{"compound": "CaO6Ru2", "space_group": "Pnma", "method": "r²SCAN", "phonon contribution to the entropy (T = 50 K) [J/(mol K)]": 5.4, "phonon contribution to the entropy (T = 100 K) [J/(mol K)]": 29.7, "phonon contribution to the entropy (T = 200 K) [J/(mol K)]": 95.4, "phonon contribution to the entropy (T = 298 K) [J/(mol K)]": 156.6, "phonon contribution to the entropy (T = 600 K) [J/(mol K)]": 290.7, "phonon contribution to the entropy (T = 1000 K) [J/(mol K)]": 400.5}
{"compound": "C3Nb2Ta4", "space_group": "P3m1", "method": "PBEsol+DMFT", "Sommerfeld coefficient [mJ/(mol K²)]": 4.905}